DFT results

1. tetragonal Sc3CoCu2 in P4/mmm, no. 123: HISS mean density of states in a window of roughly ±0.4 eV centred on EF 0.449 states/eV per atom, near-EF spin polarization 11.42 %, highest spin magnetic moment among all atomic sites 1.545 μB